We ran r2SCAN+rVV10 on PdAg5Te6 (No. 12) and found that its energy above hull (E_hull) is 50 meV atom⁻¹, its cohesive energy is 3.03 eV/atom, its D(E_F) is 0.49 per eV per atom, its unenhanced Sommerfeld coefficient γ is 13.9 mJ/(mol K²), its density ρ is 8.13 g/cc and its heat of formation with spin-orbit effects included is -0.086 eV/atom.